monoclinic NbOBr2 (niobium oxide dibromide) [C2] was studied in r²SCAN+D3(BJ), where its mean distance from Br to its 2 nearest neighbours equals 2.632 Å.